{"compound": "hexagonal Ta₃SnC₂", "space_group": "P6₃/mmc", "method": "DFT-r2SCAN", "hull distance [meV/atom]": 120, "cohesive energy (E_coh) [eV per atom]": 7.53, "DOS at the Fermi level [per eV per atom]": 0.36, "γ_bare [mJ/(mol K²)]": 5.10, "calculated density [g/cc]": 13.54, "formation enthalpy with spin-orbit coupling [eV per atom]": -0.468}
{"compound": "Sc5Al2Bi", "space_group": "I4/mcm", "method": "DFT-r2SCAN", "hull distance [meV/atom]": 26, "cohesive energy (E_coh) [eV per atom]": 4.18, "DOS at the Fermi level [per eV per atom]": 0.65, "γ_bare [mJ/(mol K²)]": 12.32, "calculated density [g/cc]": 4.52, "formation enthalpy with spin-orbit coupling [eV per atom]": -0.470}
{"compound": "amorphous Ge₂₅S₇₅", "method": "r²SCAN+rVV10", "remark": "a learned potential made the glass", "phonon contribution to the entropy at 300 K [k_B per atom]": 3.72, "phonon zero-point energy [meV/atom]": 43.5}
{"compound": "Ni2Cu", "space_group": "P-3m1", "system": "+1.5% biaxial strain in the (0001) plane", "method": "PBEsol+DMFT", "electronic specific heat coefficient C_el/T [mJ/(mol K²)]": 42.69}